When Ba<sub>2</sub>Fe<sub>3</sub>LaO<sub>9</sub> (space group P-3m1) is calculated with r2SCAN+U, the hull distance is 19 meV per atom and the density is 6.56 g/cm³.
When MgPTe<sub>3</sub> (space group C2/m) is calculated with r2SCAN+rVV10, the hull distance is 52 meV per atom, the cohesive energy (E<sub>coh</sub>) is 2.95 eV per atom, the density is 4.77 g/cm³ and the formation energy with SOC is -0.374 eV per atom.
When CaO<sub>10</sub>V<sub>4</sub> (space group Pmm2) is calculated with r2SCAN+U, the hull distance is 39 meV per atom and the density is 3.45 g/cm³.
When NaUSb2S6 (space group R3) is calculated with r2SCAN+rVV10, the hull distance is 83 meV per atom, the cohesive energy (E<sub>coh</sub>) is 3.99 eV per atom, the density is 4.43 g/cm³ and the formation energy with SOC is -0.879 eV per atom.
We ran r²SCAN on calcium hexafluorotitanate (space group R-3) and found that its hull distance is 0.0 meV per atom, its cohesive energy (E<sub>coh</sub>) is 5.42 eV per atom and its density is 2.54 g/cm³.
We ran r²SCAN on double perovskite LiO<sub>6</sub>ReSr<sub>2</sub> (space group Fm-3m) and found that its hull distance is 7 meV per atom, its cohesive energy (E<sub>coh</sub>) is 5.55 eV per atom, its density is 6.38 g/cm³ and its formation energy with SOC is -2.565 eV per atom.
In the lab, Nb2O5 (C2/c) shows a density of 5.29 g/cm³ (B, X-ray). In the lab, Nb2O5 (phase not stated) shows a cohesive energy of 6.79 eV per atom. We ran r²SCAN on B-niobium pentoxide (space group C2/c) and found that its hull distance is 0.0 meV per atom, its cohesive energy (E<sub>coh</sub>) is 6.76 eV per atom and its density is 5.22 g/cm³.
When MgZnSe2 (space group P-4m2) is calculated with r2SCAN+rVV10, the hull distance is 30 meV per atom, the cohesive energy (E<sub>coh</sub>) is 3.35 eV per atom and the density is 4.25 g/cm³.
When TeF4 (P212121) is measured, the density is 4.21 g/cm³ (orthorhombic, single crystal, from lattice constants, X-ray diffraction) and the formation enthalpy is -2.1396 eV/atom (298 K). When TeF4 (space group P212121) is calculated with r2SCAN+rVV10, the hull distance is 0.0 meV per atom, the cohesive energy (E<sub>coh</sub>) is 3.48 eV per atom, the density is 4.78 g/cm³ and the formation energy with SOC is -2.257 eV per atom.
When BaCaFeSe<sub>3</sub> (space group Cmcm) is calculated with r2SCAN+rVV10, the hull distance is 54 meV per atom, the cohesive energy (E<sub>coh</sub>) is 4.58 eV per atom and the density is 4.83 g/cm³.
When C<sub>17</sub>H<sub>11</sub>N<sub>2</sub>O<sub>4</sub>Re (space group P-1) is calculated with r2SCAN+rVV10, the hull distance is 207 meV per atom, the cohesive energy (E<sub>coh</sub>) is 5.53 eV per atom, the density is 2.19 g/cm³ and the formation energy with SOC is -0.219 eV per atom.
When O<sub>8</sub>PbSnV<sub>2</sub> (space group C2/m) is calculated with r²SCAN, the hull distance is 0.0 meV per atom, the cohesive energy (E<sub>coh</sub>) is 5.38 eV per atom, the density is 5.08 g/cm³ and the formation energy with SOC is -2.170 eV per atom.